crystal; space group; system; functional; remark; γ_surf [J/m²]
KNa2AuO2; Ibam; (110) surface; r2SCAN meta-GGA; -; 0.54
Nb7Mo2; Immm; (101) surface; r2SCAN meta-GGA; -; 2.65
La2SiO5; P21/c; (102) surface, ending in 2 O over O; r2SCAN meta-GGA; -; 0.67
CsHg3Bi; Cmcm; (131) surface; r2SCAN+rVV10; -; 0.40
Hf5ZnSb3; P6_3/mcm; (10-10) surface; r2SCAN meta-GGA; -; 1.20
Sr5Si4; C2/m; (010) surface, 4.8-Å-thick slab; HISS; doubtful: it includes the strain energy of another functional's geometry; 0.67
Sc4TeS2; Cmcm; (100) surface, ending in Sc4TeS2 over Sc4TeS2; r2SCAN meta-GGA; -; 1.19
Cu2B2SeS3; C2; (210) surface; r2SCAN meta-GGA; -; 0.44
SrIrO4; C2/c; (111) surface, O-terminated, with O and O beneath; r2SCAN meta-GGA; -; 0.45
MgCd2Se3; Cmc2_1; (010) surface; r2SCAN meta-GGA; -; 0.38
LaBO3; Pnma; (102) surface; r2SCAN meta-GGA; -; 0.84
La2PtGe3; P-3m1; (20-21) surface; r2SCAN meta-GGA; perhaps lowered by a distortion; 0.93